{"compound": "Ta3Ru", "space_group": "Cmcm", "method": "hybrid DFT (HSE06)", "density of states within about 0.4 eV of the Fermi level [states/eV per atom]": 0.453}
{"compound": "In₂Sr₂BaAs₄", "space_group": "C2/m", "method": "r2SCAN+rVV10", "distance to the next valence band [eV]": 0.81}
{"compound": "Mg₂Na₄SiAs₄", "space_group": "I-42m", "method": "DFT (r2SCAN)", "energy of formation [eV/atom]": -0.6}
{"compound": "ordered Mo₀.₅W₀.₅F₅", "space_group": "P-1", "method": "rVV10", "remark": "doubtful: so small a gap may close between the k-points", "computed band gap [eV]": 0.1}
{"compound": "Ir₅RuV₂", "space_group": "Pbam", "method": "DFT (r2SCAN)", "field gradient Vzz (V) [×10²¹ V/m²]": 0.08, "field gradient's asymmetry (V)": 0.63, "quadrupole coupling size (V) [MHz]": 0.104, "highest NQR line (V) [MHz]": 0.021, "field gradient Vzz (Ru) [×10²¹ V/m²]": -2.15, "field gradient's asymmetry (Ru)": 0.24}
{"compound": "AlGa₂CuLa", "space_group": "Imm2", "method": "DFT (r2SCAN)", "computed band gap [eV]": 0.0}
{"compound": "Hf₂N₂O", "space_group": "I4/mmm", "method": "DFT-PBEsol", "remark": "doubtful: two programs disagree under PBEsol", "mean linear thermal expansion coefficient at 300 K [10⁻⁶/K]": 0.535, "mean Grüneisen parameter at 300 K": 0.149}
{"compound": "bilayer with magnesium thioaluminate on top of tin disulfide", "method": "r2SCAN+rVV10", "binding energy [meV/Å²]": 12.2, "spacing [Å]": 3.49, "interface dipole [eV]": -0.0489}
{"compound": "Ba3In2MoO9", "space_group": "Immm", "system": "at 300 K", "method": "DFT (r2SCAN)", "lattice thermal conductivity [W/(m K)]": 2.4, "isotopically pure lattice thermal conductivity [W/(m K)]": 2.4, "lattice thermal conductivity in 100 nm grains [W/(m K)]": 2.1, "lattice thermal diffusivity [mm²/s]": 1.0, "isochoric heat capacity [MJ/(m³ K)]": 2.38, "heat capacity weighted anharmonic linewidth percent of frequency": 4.0}
{"compound": "ZnAgPtBa₂", "space_group": "P2₁/m", "method": "DFT (r2SCAN)", "width of hyperbolic range [eV]": 0.00, "mean interband ε2 from 800 to 2500 nm": 29}
{"compound": "ordered In₀.₂₅Al₀.₇₅Bi", "space_group": "P-43m", "method": "r2SCAN+rVV10", "density [g/cm³]": 6.44, "cohesive energy [eV/atom]": 2.99, "states at Fermi level [per eV per atom]": 0.00}
{"compound": "AuFeTi₂", "space_group": "P4/mmm", "method": "DFT (r2SCAN)", "field gradient Vzz (Ti) [×10²¹ V/m²]": 0.48, "field gradient's asymmetry (Ti)": 0.00, "quadrupole coupling size (Ti) [MHz]": 2.87, "highest NQR line (Ti) [MHz]": 0.614, "field gradient Vzz (Fe) [×10²¹ V/m²]": 1.89, "field gradient's asymmetry (Fe)": 0.00}
{"compound": "GaSc₃Li₄S₈", "space_group": "R-3m", "method": "r2SCAN shifted to the HSE06 gap", "computed onset above band gap [eV]": 0.09, "onset of direct absorption at 10 per μm [eV]": 3.14, "direct absorption at 589 nm [per μm]": 1.6, "efficiency of an ideal solar cell 0.5 μm thick by direct absorption [%]": 22.3}
{"compound": "C₆H₆N₂O₂Te", "space_group": "P-1", "method": "PET-OMat-S+D3(BJ) (machine-learned potential)", "volume [Å³/atom]": 12}
{"compound": "CoErC₂", "space_group": "Amm2", "method": "DFT (r2SCAN)", "resistivity rise at 300 K [% per K]": 0.45, "resistivity at 77 K [μΩ cm]": 4.7, "resistivity of 8nm wire along best of three axes at 300 K [μΩ cm]": 60, "current weighted mean free path at 300 K [nm]": 5.2, "Drude lifetime at 300 K [fs]": 18, "electronic thermal conductivity by Wiedemann Franz at 300 K [W/(m K)]": 14}
{"compound": "Co13Pt3", "space_group": "P-6m2", "method": "DFT (r2SCAN)", "volume [Å³/atom]": 12}
{"compound": "ordered AlP₀.₂Sb₀.₈", "space_group": "R3m", "system": "(11-20) facet, film thickness 4.3 Å", "method": "PET-OMAD-S+D3(BJ) (machine-learned potential)", "surface energy [J/m2]": 0.8}
{"compound": "B2 HoHg(110) deposited on 1:2 ordered perovskite barium magnesium niobate (11-20)", "method": "r2SCAN+rVV10", "shortest distance across [Å]": 2.19, "interface dipole [eV]": 0.790}
{"compound": "Ba2ZrTiO6", "space_group": "Fm-3m", "system": "Zr on Ba's site, in the growth that favours it most", "method": "r2SCAN with HSE06 band edges", "remark": "further charges may be stable", "formation energy with Fermi level in mid gap [eV]": -0.72}
{"compound": "ZnHg₂S₃", "space_group": "Cmc2₁", "system": "substitutional lithium impurity at the zinc site, defect formation energy minimized over growth conditions", "method": "r2SCAN with HSE06 band edges", "formation energy with Fermi level at valence band top (charge +1) [eV]": 0.38, "formation energy with Fermi level at valence band top (charge -1) [eV]": 1.01}
{"compound": "In₂ZnGeN₄", "space_group": "Pc", "method": "hybrid DFT (HSE06)", "computed least direct gap [eV]": 1.63}
{"compound": "Mn2Co21B6", "space_group": "Fm-3m", "system": "at 600 K", "method": "DFT (r2SCAN)", "remark": "metallic, and in good metals electrons carry most of the heat; the lattice part leaves out scattering by electrons, so may be too high", "lattice thermal conductivity [W/(m K)]": 3.0, "isotopically pure lattice thermal conductivity [W/(m K)]": 3.0, "lattice thermal conductivity in 100 nm grains [W/(m K)]": 2.5, "lattice thermal diffusivity [mm²/s]": 0.73, "isochoric heat capacity [MJ/(m³ K)]": 4.08, "heat capacity weighted anharmonic linewidth percent of frequency": 2.8}
{"compound": "Y₄S₂TeSeH₄", "space_group": "C2/m", "method": "hybrid DFT (HSE06)", "computed smallest direct gap [eV]": 2.718}
{"compound": "InAlP (In fraction 0.6875)/germanium, (110) orientation, at the in-plane lattice constant of Ge", "method": "HSE06 + SOC", "hole barrier from the first layer into the second [eV]": -1.060, "computed first layer's gap [eV]": 2.003, "computed second layer's gap [eV]": 0.716}
{"compound": "Ir₄Sc₇La₃", "space_group": "C2/m", "method": "DFT (r2SCAN)", "net moment [μB/atom]": 0.0}
{"compound": "Tl₂Cs₃Br₇", "space_group": "I4/mmm", "method": "hybrid DFT (HSE06)", "computed band gap with spin-orbit coupling [eV]": 0.00}
{"compound": "Ga₄Co", "space_group": "R-3m", "method": "DFT (r2SCAN)", "states at the Fermi level [per eV per atom]": 0.34}
{"compound": "Al₂GaAs₃", "space_group": "Cc", "method": "GW (G₀W₀@r2SCAN)", "computed band gap [eV]": 2.4}
{"compound": "Ga₄HgAs₄Se", "space_group": "R3m", "system": "arsenic antisite on the selenium site, defect formation energy minimized over growth conditions", "method": "r2SCAN+rVV10 with HSE06 band edges", "formation energy with Fermi level at valence band top (charge +1) [eV]": 1.18, "formation energy with Fermi level at valence band top (charge 0) [eV]": 0.95, "formation energy with Fermi level at valence band top (charge -1) [eV]": 1.17}
{"compound": "InMgCa", "space_group": "Pnma", "method": "DFT (r2SCAN)", "width of hyperbolic range [eV]": 0.00, "mean interband ε2 from 800 to 2500 nm": 31}
{"compound": "Cd₂SrSb₂", "space_group": "P-3m1", "system": "hole-type charge carriers", "method": "HSE06 + SOC", "highest power factor over relaxation time (with a coefficient of at least 100 microvolt per K, 300 K) [×10¹⁰ W/(m K² s)]": 4.6}
{"compound": "Rh₂Ca₃Ge₇", "space_group": "Cmmm", "method": "DFT (r2SCAN)", "mean Bader charge (Ca) [e]": 1.39, "mean Bader charge (Rh) [e]": -0.96, "mean Bader charge (Ge) [e]": -0.32}